Calculated properties

MACE-MPA-0 (machine-learned potential) run on orthorhombic GeO8Si2Ti (space group Immm) finished: volume of the conventional unit cell = 217.5 Å³, number of formula units Z = 2
r2SCAN run on tetragonal O4Pt2Rh (space group P4_2/mmc) finished: cell volume V (14 atoms) = 173.0 Å³
PBEsol run on BaSr2InO (space group P4/mmm) finished: cell volume V (Z = 1) = 143.5 Å³
SevenNet-0 (machine-learned potential) run on Ba2YO3F (space group P4/nmm) finished: unit-cell volume = 271.0 Å³, number of atoms in the cell = 14
r2SCAN run on LiMg2Zr (space group P-6m2) finished: unit cell volume = 87.16 Å³, number of atoms in the cell = 4, volume per atom = 21.79 Å³
r2SCAN run on wurtz-stannite Ag2CdGeS4 finished: cell volume (16 atoms) = 367.8 Å³
r2SCAN+D4 run on monoclinic AsBiS3 (space group P2_1/c) finished: cell volume = 492.2 Å³, number of formula units Z = 4, volume per atom = 24.61 Å³
TM run on Sr2CaPBi (space group P4/mmm) finished: cell volume V = 176.7 Å³, number of formula units Z = 1, volume per atom = 35.34 Å³
HSE06+D3(BJ) run on monoclinic C6H4BCl3N2S (space group C2/m) finished: conventional cell volume = 958.2 Å³, number of atoms in the cell = 68, volume per atom = 14.09 Å³
PET-OMAD-S (machine-learned potential) run on monoclinic Hg2Se4Sn (space group C2) finished: unit-cell volume = 387.0 Å³, number of formula units Z = 2, volume per atom = 27.65 Å³
r2SCAN run on tetragonal HgTe (space group P4_2/mnm) finished: unit-cell volume = 301.3 Å³, number of atoms in the cell = 8
r2SCAN run on rhombohedral CoMnN2 (space group R-3m) finished: volume of the unit cell (hexagonal axes) = 101.2 Å³, number of formula units Z = 3
PBE run on roquesite (CuInS2) finished: volume of the unit cell = 349.9 Å³, number of formula units Z = 4
HSE06 run on orthorhombic Nb2O5Sr (space group Cmmm) finished: unit cell volume (Z = 2) = 196.1 Å³
r2SCAN run on tetragonal Au3BaGeSc4 (space group P4/nmm) finished: conventional cell volume (18 atoms) = 419.4 Å³
r2SCAN run on tetragonal Al8CoFe4NiPd2 (space group I4/mmm) finished: unit cell volume = 404.2 Å³, number of atoms in the cell = 32, volume per atom = 12.63 Å³